[the study of a magnetic slab (r2SCAN)] Mn3Co4Si [I4/mmm]: rise of the most magnetic element's moment at the face = 0.54 μB